Calculated properties

| Crystal | Symmetry | Functional | Phonon entropy Sph(50 K) [J/(mol K)] | Phonon entropy Sph(100 K) [J/(mol K)] | Phonon entropy Sph(200 K) [J/(mol K)] | Phonon entropy Sph(298 K) [J/(mol K)] | Phonon entropy Sph(600 K) [J/(mol K)] | Phonon entropy Sph(1000 K) [J/(mol K)] |
|---|---|---|---|---|---|---|---|---|
| Sc2P3N7 | P-421m | r2SCAN | 4 | 23 | 83 | 143 | 294 | 431 |
| MgZrTeO6 | P-31c | r2SCAN | 9.9 | 36.0 | 99.9 | 157.5 | 289.8 | 398.7 |
| YSbF8 | P21/m | r2SCAN | 22 | 71 | 165 | 240 | 396 | 519 |
| RbBaPS4 | Pnma | r²SCAN+rVV10 | 42.0 | 99.4 | 184.1 | 243.6 | 357.7 | 444.5 |